compound  space group  system  method  remark  result
TiYO₃F  C2/m  holes  HSE06+SOC  -  600 K Seebeck coefficient when doped to 1e+18 carriers per cubic centimeter 833 μV/K; 600 K Seebeck coefficient when doped to 1e+19 carriers per cubic centimeter 635 μV/K; 600 K Seebeck coefficient when doped to 1e+20 carriers per cubic centimeter 436 μV/K; 600 K Seebeck coefficient when doped to 1e+21 carriers per cubic centimeter 239 μV/K
CsAuCl₄ (cesium tetrachloroaurate(III))  C2/c  electrons  HSE06+SOC  -  600 K Seebeck coefficient when doped to 1e+18 carriers per cubic centimeter -736 μV/K; 600 K Seebeck coefficient when doped to 1e+19 carriers per cubic centimeter -537 μV/K; 600 K Seebeck coefficient when doped to 1e+20 carriers per cubic centimeter -338 μV/K; 600 K Seebeck coefficient when doped to 1e+21 carriers per cubic centimeter -136 μV/K
ZnBeGe₂As₄  I4̄2m  electrons  r2SCAN+SOC  The undoped crystal's own electrons and holes change the coefficient by 10 μV/K or more up to 10¹⁸ per cm³ at 300 K, up to 10¹⁹ at 600 K and up to 10¹⁹ at 900 K, and the second set's often at heavier doping and lower temperature too. Those values hang on the gap, and on giving electrons and holes the same relaxation time. r2SCAN can close a real gap. HSE06 gives these bands a gap of 0.37 eV  600 K Seebeck coefficient when doped to 1e+18 carriers per cubic centimeter -66 μV/K; 600 K Seebeck coefficient when doped to 1e+19 carriers per cubic centimeter -112 μV/K; 600 K Seebeck coefficient when doped to 1e+20 carriers per cubic centimeter -77 μV/K
GaC4N2H4Cl3  C2/c  electrons  HSE06+SOC  -  600 K Seebeck coefficient when doped to 1e+18 carriers per cubic centimeter -734 μV/K; 600 K Seebeck coefficient when doped to 1e+19 carriers per cubic centimeter -535 μV/K; 600 K Seebeck coefficient when doped to 1e+20 carriers per cubic centimeter -337 μV/K; 600 K Seebeck coefficient when doped to 1e+21 carriers per cubic centimeter -137 μV/K